Simulation summary

Formula	Symmetry	System	Theory	Remark	Result	experimental value
(110) ordered In0.75Ga0.25Sb surface	I-42m	top layer Sb, then 2 In, from the bulk band edges	HSE06	-	surface electron affinity χ 4.34 eV	-
(100) C16H12CdCl2N4O2 surface	C2/c	top layer H, then H and C, from the bulk band edges	r2SCAN+rVV10	-	surface electron affinity χ 2.71 eV	-
(10-10) C40 tungsten disilicide surface	-	top layer a half-occupied layer of W, then 2 Si, from the bulk band edges	HSE06	-	surface electron affinity χ 3.55 eV	-
(131) Mg2TaN3 surface	C2/m	top layer Mg2TaN3, then Mg2TaN3, from the bulk band edges	HSE06	-	surface electron affinity χ 2.75 eV	-
TiP2O6F2	P-3m1	sheet, 1L	r2SCAN+D3(BJ)	-	surface electron affinity χ 5.33 eV	-
MgCdTe2	I-42d	(102) surface, ending in MgCdTe2 over MgCdTe2, from the bulk band edges	r2SCAN+rVV10	-	surface electron affinity χ 3.75 eV	-
PbZrO3	I4/mcm	(110) surface, ending in Pb2O2 over O, from the bulk band edges	r²SCAN	-	surface electron affinity χ 2.18 eV	-
(1-10) Sr2Ni(SeO3)3 surface	P-1	top layer O, then SeO, from the bulk band edges	r2SCAN+U	-	surface electron affinity χ 2.60 eV	-
(11-20) MgZn2O3 surface	P-3m1	9.0 Å thick	TM	-	surface electron affinity χ 4.25 eV	-
(011) Pb6CdTeO10 surface	C2221	top layer O (out of CdO), then 2 Pb (out of Pb2O2), 2 O (out of Pb2O2), PbO, Cd (out of CdO) and O, from the bulk band edges	HSE06	-	surface electron affinity χ 2.93 eV	-
lanthanum iron borate (LaFe3(BO3)4)	R32	(11-23) facet, top layer 3 O, then B, from the bulk band edges	HSE06	-	surface electron affinity χ 3.79 eV	-
(10-1) double perovskite Sr2SmSbO6 surface	-	top layer O, then O and O, from the bulk band edges	r²SCAN	4f levels left out	surface electron affinity χ 1.44 eV	-
(101) Ruddlesden-Popper strontium orthotitanate surface	I4/mmm	top layer a half-occupied layer of O, then Sr, from the bulk band edges	r²SCAN	-	surface electron affinity χ 2.12 eV	-
BiTa7O19	P-6c2	(0001) surface, ending in half a plane of O over O, from the bulk band edges	HSE06	-	surface electron affinity χ 5.73 eV	-
(20-1) Rb2WBr6 surface	C2/m	top layer RbBr3, then W, from the bulk band edges	HSE06	-	surface electron affinity χ 4.56 eV	-
Cu2ZnSiSe2S2	C2	(110) surface, ending in half a plane of Zn over Se, from the bulk band edges	HSE06	-	surface electron affinity χ 3.51 eV	-
Ba2InNbO6	Fm-3m	(111) surface, ending in half a plane of In over BaO3, from the bulk band edges	r²SCAN	-	surface electron affinity χ 0.43 eV	-
(112) Sr3Cu2O5 surface	Immm	top layer SrO, then Cu, from the bulk band edges	HSE06	-	surface electron affinity χ 1.30 eV	-
(110) LaSO surface	Cmce	8.0 Å thick	PBEsol+D3(BJ)	-	surface electron affinity χ 1.68 eV	-
Ca2AsI	R-3m	(11-20) surface, 10.8 Å film	AM05	-	surface electron affinity χ 2.09 eV	-
ordered SnS1.2Se0.8	-	sheet	HSE12	-	electron affinity χ 4.92 eV	-
(210) rock salt manganese(II) oxide surface	-	top layer MnO, then MnO, from the bulk band edges	r2SCAN+U	-	surface electron affinity χ 2.29 eV	-
calcium zirconate (CaZrO3)	-	(010) film, film thickness ~10 Å, plane indexed on the ordered lattice	LDA	-	electron affinity χ 1.57 eV	-
Ga3TeSeS	-	Al dopant on a Ga site (next to 1 Ga, 1 S and 2 Te) in a sheet, 8.33% Al substitution	GGA-PBEsol	doubtful	electron affinity χ 3.76 eV	-
(100) Ti2Te3 surface	C2/m	18.0 Å thick	HISS	doubtful	surface electron affinity χ 4.26 eV	-
(110) stannite copper cadmium germanium sulfide surface	-	top layer a half-occupied layer of Cu, then S, from the bulk band edges	HSE06	-	surface electron affinity χ 4.56 eV	-
(11-2) C10H8Br4CdN2 surface	P21/c	top layer H (out of C5H4Br), then CH (out of C3NH2), CBr (out of CdC4H2Br2), C (out of C3NH2), C2H (out of C5H4Br), N, HBr (out of HBr2) and Cd, from the bulk band edges	r2SCAN+rVV10	-	surface electron affinity χ 3.05 eV	-
Ba6PtRu2O12Cl2	P-3m1	(10-10) surface, ending in Ba3OCl over O, from the bulk band edges	HSE06	-	surface electron affinity χ 1.82 eV	-
(001) CuInGeSe4 surface	I-4	top layer Ge, then 2 Se, from the bulk band edges	r2SCAN+rVV10	-	surface electron affinity χ 4.31 eV	-
dehydroxylated pyrophyllite (Al2Si4O11)	-	(001) facet, top layer 2 O, then O, from the bulk band edges	r2SCAN+rVV10	-	surface electron affinity χ 2.42 eV	-
α-cristobalite GeO2	P41212	(100) surface, ending in GeO over O, from the bulk band edges	r²SCAN	-	surface electron affinity χ 4.85 eV	-
tin monosulfide (SnS)	Cmc21	(130) facet, top layer S, then Sn, from the bulk band edges	HSE06	-	surface electron affinity χ 4.08 eV	SnS (Pnma): surface electron affinity 3.65 eV (single crystal, 300 K, XPS and IPES)